DFT results

Task: estimate the PBEsol+DMFT result for orthorhombic WMo$_2$CrC$_4$ (space group Pmm2).
Answer: γ$_{el}$ 4.880 mJ/(mol K²)

Q: What does PBEsol+DMFT give for hexagonal W$_3$TiC$_4$ (space group P$\bar{6}$m2)?
A: The γ$_{el}$ is 12.576 mJ/(mol K²).

Q: What does PBEsol+DMFT give for hexagonal titanium arsenide (TiAs) (space group P6$_3$/mmc) (under an applied pressure of 7.5 GPa)?
A: The γ$_{el}$ is 2.236 mJ/(mol K²).

Q: What does PBEsol+DMFT give for tetragonal HfMn$_2$P$_2$ (space group I4/mmm)?
A: The γ$_{el}$ is 10.470 mJ/(mol K²).

Task: estimate the PBEsol+DMFT result for hexagonal Zr$_4$RuAlC$_2$ (space group P$\bar{6}$m2).
Answer: γ$_{el}$ 12.176 mJ/(mol K²)

Q: What does PBEsol+DMFT give for trigonal TaNb$_2$MoCo$_8$ (space group P3m1)?
A: The γ$_{el}$ is 83.09 mJ/(mol K²).

Q: What does PBEsol+DMFT give for cubic RuPdAs (space group F$\bar{4}$3m)?
A: The γ$_{el}$ is 3.912 mJ/(mol K²).

Q: What does PBEsol+DMFT give for rhombohedral Mo$_2$Co$_3$Cu (space group R$\bar{3}$m)?
A: The γ$_{el}$ is 39.678 mJ/(mol K²).

Q: What does PBEsol+DMFT give for tetragonal TaW$_5$Mo$_2$ (space group I4/mmm)?
A: The γ$_{el}$ is 8.400 mJ/(mol K²).

Q: What does PBEsol+DMFT give for SnFe3Ge2 (space group P6/mmm)?
A: The γ$_{el}$ is 136.08 mJ/(mol K²).

Task: estimate the PBEsol+DMFT result for tetragonal Nb$_3$B$_2$ (space group P4/mbm) (ε_[110] = +2%, uniaxial).
Answer: γ$_{el}$ 3.155 mJ/(mol K²)

Task: estimate the PBEsol+DMFT result for CoCu11 (space group C2/m) (+1.5% biaxial strain in the (010) plane).
Answer: γ$_{el}$ 50.57 mJ/(mol K²)

Q: What does PBEsol+DMFT give for TiAu2 (space group I4/mmm)?
A: The γ$_{el}$ is 6.753 mJ/(mol K²).

Task: estimate the PBEsol+DMFT result for hcp Ni (space group P63/mmc).
Answer: γ$_{el}$ 25.81 mJ/(mol K²)
Experiment gives Ni (phase not stated) a Sommerfeld coefficient of 7.3 mJ/(mol K²) (1 to 19 K).

Task: estimate the PBEsol+DMFT result for rhombohedral La$_2$RuLi$_3$ (space group R$\bar{3}$m).
Answer: γ$_{el}$ 5.958 mJ/(mol K²)

Q: What does PBEsol+DMFT give for BaRu2SnO6 (space group P4/mmm)?
A: The γ$_{el}$ is 68.16 mJ/(mol K²).

Q: What does PBEsol+DMFT give for the monoclinic Pd$_8$Si$_2$S(110) surface (space group C2/m) (7.6 Å thick film)?
A: The γ$_{el}$ is 10.52 mJ/(mol K²).

Task: estimate the PBEsol+DMFT result for the tetragonal SrCuRhSb$_2$(100) surface (space group P4/nmm) (6.8 Å thick film).
Answer: γ$_{el}$ 8.290 mJ/(mol K²)

Q: What does PBEsol+DMFT give for hexagonal Ti$_2$Mn$_3$Si (space group P6$_3$/mmc)?
A: The γ$_{el}$ is 20.334 mJ/(mol K²).

Q: What does PBEsol+DMFT give for hexagonal MnCo$_5$ (space group P$\bar{6}$2m)?
A: The γ$_{el}$ is 48.840 mJ/(mol K²).

Task: estimate the PBEsol+DMFT result for tetragonal Mo$_2$CrNiN (space group P4/mmm).
Answer: γ$_{el}$ 16.990 mJ/(mol K²)

Task: estimate the PBEsol+DMFT result for orthorhombic FeNiGe$_4$ (space group Cmmm).
Answer: γ$_{el}$ 22.098 mJ/(mol K²)

Task: estimate the PBEsol+DMFT result for trigonal Hf$_2$VSSe$_5$ (space group P3m1) (lattice fixed to that of Hf$_2$SnSSe$_5$).
Answer: γ$_{el}$ 60.876 mJ/(mol K²)

Q: What does PBEsol+DMFT give for monoclinic Ti$_2$GaSi$_2$ (space group C2/m)?
A: The γ$_{el}$ is 7.145 mJ/(mol K²).